Within r2SCAN+rVV10, amorphous lanthanum aluminum oxynitride (Al/(La+Al) = 0.44, N/(N+O) = 0.3) (remark: a learned potential made the glass) is found to have an electronic dielectric constant εel of 4.44 and an ε_static of 22.7. amorphous Te₀.₆Si₀.₂₃As₀.₁₇ was studied in r2SCAN+rVV10 (remark: a learned potential made the glass), where its electronic dielectric constant εel equals 11.0 and its ε_static equals 16.4. Within r2SCAN+rVV10, amorphous Hf69Al18Ti13 oxide (remark: a learned potential made the glass) is found to have an electronic dielectric constant εel of 4.32 and an ε_static of 18.8. amorphous silicon strontium aluminum oxynitride (Sr/(Si+Sr+Al) = 0.3, Al/(Si+Sr+Al) = 0.19, N/(N+O) = 0.19) was studied in r2SCAN+rVV10 (remark: a learned potential made the glass), where its electronic dielectric constant εel equals 2.84 and its ε_static equals 8.78.